First-principles data

Q: What does PBEsol give for ScRhZrRuTe₂ (No. 160)?
A: The volume of the conventional unit cell (hexagonal axes, 18 atoms) is 364.7 Å³.

Task: estimate the HSE06 result for TaP₂ (No. 71).
Answer: volume of the conventional unit cell (Z = 4) 191.0 Å³

Task: estimate the r2SCAN result for Sn₂ZrSiO₆ (No. 38).
Answer: volume of the unit cell 267.2 Å³, number of atoms in the cell 20 and volume per atom 13.36 Å³

Task: estimate the PET-OMAD-S (machine-learned potential) result for Sc2In3GaN6 (P4mm).
Answer: unit-cell volume (12 atoms) 140.3 Å³

Q: What does r2SCAN give for ScV₂ (No. 191)?
A: The cell volume (3 atoms) is 49.12 Å³.

Task: estimate the r2SCAN result for Cu2ZnO4 (Pbcm).
Answer: conventional cell volume 272.2 Å³ and number of formula units Z 4

Q: What does MS1 give for SnGeSi₄ (No. 164)?
A: The unit cell volume (12 atoms) is 272.4 Å³ and the volume per atom is 22.70 Å³.

Q: What does r2SCAN+rVV10 give for SrBe2N2 (I4/mcm)?
A: The cell volume V is 235.0 Å³ and the number of atoms in the cell is 20.